r2SCAN+rVV10 gives Ru (10-10) (P6_3/mmc) with a BaAg2 (011) (Imma) overlayer, coincidence cell 3 a work of separation of 2.33 J/m², a shortest distance across the interface of 2.68 Å and a ΔΦ (BaAg2 relative to Ru) of -2.57 eV.
a dielectric-dependent hybrid + SOC predicts that the β-Ga1.75Al0.25O3/β-In0.25Al0.75GaO3 heterojunction, pseudomorphic on β-In0.25Al0.75GaO3(001) has a conduction band offset of β-In0.25Al0.75GaO3 with respect to β-Ga1.75Al0.25O3 of 0.255 eV, a calculated bandgap of β-Ga1.75Al0.25O3 of 5.23 eV and a calculated bandgap of β-In0.25Al0.75GaO3 of 5.50 eV.
r2SCAN with HSE06 band edges gives an Al-on-Zn substitution (Al_Zn) in BaZnP2O7 (P-1, triclinic) a N_unpaired (q = +1) of 0.00, a N_unpaired (q = 0) of 1 and a N_unpaired (q = -1) of 0.00.
r2SCAN+D3(BJ) predicts that CsNaZnS2 (C2/c, monoclinic) (remark: doubtful: it includes the strain energy of another functional's geometry) has an enthalpy of formation of -1.29 eV per atom.
r2SCAN+rVV10 predicts that Sr3LaAs3 (P213) has a mean Bader effective charge Q_B of Sr of 1.38 e, a mean Bader effective charge Q_B of La of 1.58 e and a mean Bader effective charge Q_B of As of -1.91 e.
DFT (r2SCAN) gives Cu6ZrWS8 (F-43m) a most intense Raman peak of 439 cm^-1, an integrated intensity of the strongest Raman line as a percentage of the total of 28, a scattering efficiency per unit path length and solid angle of the strongest Raman peak of 1400 ×10⁻⁹ per cm per sr, a Raman scattering efficiency integrated over the whole spectrum of 4900 ×10⁻⁹ per cm per sr and an average high-frequency dielectric constant ε_∞ of 6.14.
PET-OMAD-S (machine-learned potential) predicts that HfRh2Pd (P4/mmm, tetragonal) has an enthalpy of formation of -0.78 eV per atom.
r2SCAN+rVV10 gives Sc5GeBi4 (I4/m) an unscreened Drude plasma frequency ħω_p of 3.13 eV, a lowest plasmon frequency of 15.41 eV, an interband transition threshold of 0.35 eV, a fraction of incident sunlight absorbed by an opaque specimen of 53 %, a T_lum (film thickness 10 nm) of 29 % and an energy width ΔE of the hyperbolic window of 0.00 eV.
r2SCAN+rVV10 predicts that BiCmBr6 (C2, monoclinic) has a mean Bader effective charge Q_B of Bi of 1.52 e, a mean net atomic charge of curium from Bader analysis of 1.93 e and a mean Bader effective charge Q_B of Br of -0.58 e.
r2SCAN with HSE06 band edges gives N on O's site in La2Cu2O2TeS (P4mm) (in the growth that favours it most) an E_form at the VBM (q = 0) of 2.66 eV and an E_form at the VBM (q = -1) of 2.69 eV.
DFT (r2SCAN) gives LaIr3Al5 (Pnma, orthorhombic) a DOS at E_F with SOC of 0.42 per eV per atom and a SOC-corrected cohesive energy of 5.48 eV per atom.
DFT (r2SCAN) predicts that NiAu6Zn12 (R-3m) has an electric field gradient V_zz at Ni of -1.18 ×10²¹ V/m², a η of the EFG at Ni of 0.00, a Ni quadrupolar coupling magnitude of 4.62 MHz and a highest Ni NQR frequency of 2.31 MHz.
DFT (r2SCAN) predicts that the (0001) surface of Sc6CoAl2 (P-62m) (ending in Sc3Al2 over Sc3Co) has a workfunction of 3.18 eV.
r2SCAN with HSE06 band edges predicts that a C-on-N substitution (C_N) in gamma-Ge3N4 has a N_unpaired (q = +1) of 2, a N_unpaired (q = 0) of 1 and a N_unpaired (q = -1) of 0.00.
hybrid DFT (HSE06) gives HfRuIrAl (F-43m, cubic) an optical dielectric constant of 26.8, an optical index n of 5.18, a birefringence magnitude of 0.000, a below-bandgap Fresnel reflectance of 0.457 and an electronic contribution to the polarizability of 13.0 Å³ per formula unit.
HSE06 + SOC gives electrons in CaGaSn (P63/mmc) a thermoelectric power at 300 K and a carrier density of 1e+18 cm⁻³ of -12 uV/K, a thermoelectric power at 300 K and a carrier density of 1e+19 cm⁻³ of -13 uV/K, a thermoelectric power at 300 K and a carrier density of 1e+20 cm⁻³ of -16 uV/K and a thermoelectric power at 300 K and a carrier density of 1e+21 cm⁻³ of -18 uV/K.